Calculated properties

Compound, Symmetry, Functional, Result
MgTi2Rh3, P4/mmm, r²SCAN, ΔE_hull 6 meV/atom; cohesive energy E_c 5.39 eV per atom; electronic DOS g(E_F) 0.59 per eV per atom; bare electronic specific heat coefficient γ 8.40 mJ/(mol K²); ρ 8.01 g/cm3
Ta6NbMo, Cmmm, r²SCAN, ΔE_hull 32 meV/atom; cohesive energy E_c 7.51 eV per atom; electronic DOS g(E_F) 1.16 per eV per atom; bare electronic specific heat coefficient γ 21.92 mJ/(mol K²); ρ 14.94 g/cm3; E_form (SOC) -0.036 eV per atom
Ca8In2Ge, C2/m, r²SCAN, ΔE_hull 39 meV/atom; cohesive energy E_c 2.74 eV per atom; electronic DOS g(E_F) 0.38 per eV per atom; bare electronic specific heat coefficient γ 9.8 mJ/(mol K²); ρ 2.92 g/cm3
La4Zn2GaAl, R-3m, r²SCAN, ΔE_hull 32 meV/atom; cohesive energy E_c 3.56 eV per atom; electronic DOS g(E_F) 0.90 per eV per atom; bare electronic specific heat coefficient γ 16.96 mJ/(mol K²); ρ 6.02 g/cm3